Calculated properties

Q: What does DFT (r2SCAN) give for an Al dopant on a Zn site (Al_{Zn}) in HfIr2Zn (Fm-3m, No. 225) (site fraction 1/8) (remark: doubtful)?
A: The electronic density of states near the Fermi level (within about 0.4 eV) is 0.387 states/eV per atom.

Task: estimate the v2-sregTM result for OsGaO4 (P2_1/c, No. 14).
Answer: electronic density of states near the Fermi level (within about 0.4 eV) 0.545 states/eV per atom

Q: What does hybrid DFT (HSE06) give for Au2AgIn2Sn (P-4m2, No. 115) (remark: doubtful)?
A: The electronic density of states near the Fermi level (within about 0.4 eV) is 0.355 states/eV per atom.

Task: estimate the DFT (r2SCAN) result for Mg2Y2AgAu3 (I4mm).
Answer: electronic density of states near the Fermi level (within about 0.4 eV) 0.484 states/eV per atom, ω_max(Γ) of the simulation cell 228.2 1/cm and formation energy referenced to the P4/mmm phases of MgYAu2 and MgYAg2 -7.450 meV per atom

Q: What does DFT-PBEsol give for HfMnPd6 (P4/mmm, No. 123)?
A: The electronic density of states near the Fermi level (within about 0.4 eV) is 0.705 states/eV per atom, the spin polarization ratio near the Fermi energy is 15.12 % and the max. atomic spin moment ms is 3.936 μB.

Q: What does SCAN+rVV10 give for a Ta dopant on a Ti site (Ta_{Ti}) (14-fold site) in Ti5MoBi2 (I4/mmm, No. 139) (site fraction 1/20)?
A: The electronic density of states near the Fermi level (within about 0.4 eV) is 0.853 states/eV per atom.

Q: What does HISS give for Ge substituting for Ga in Hf3Ta2Ga3 (P63/mcm) (1 in 12)?
A: The electronic density of states near the Fermi level (within about 0.4 eV) is 0.302 states/eV per atom.

Q: What does r2SCAN+rVV10+SOC give for ZrSnPt3Se10 (P3m1, No. 156) (-0.8% (0001) biaxial strain)?
A: The electronic density of states near the Fermi level (within about 0.4 eV) is 0.123 states/eV per atom.

Task: estimate the BEEF-vdW result for VAu2 (Cmcm) (-4.5% uniaxial strain along [100], other dimensions held).
Answer: electronic density of states near the Fermi level (within about 0.4 eV) 0.860 states/eV per atom and max. atomic spin moment ms 1.822 μB

Task: estimate the r2SCAN+D3(BJ) result for NbWZr2S8 (P3m1, No. 156) (1 GPa).
Answer: electronic density of states near the Fermi level (within about 0.4 eV) 0.318 states/eV per atom

Task: estimate the r2SCAN+SOC result for Ba5ZnCd5 (Amm2, No. 38).
Answer: electronic density of states near the Fermi level (within about 0.4 eV) 0.866 states/eV per atom

Task: estimate the vdW-DF-cx result for Mg3Ag2Ga4Al2 (P-3m1, No. 164).
Answer: electronic density of states near the Fermi level (within about 0.4 eV) 0.277 states/eV per atom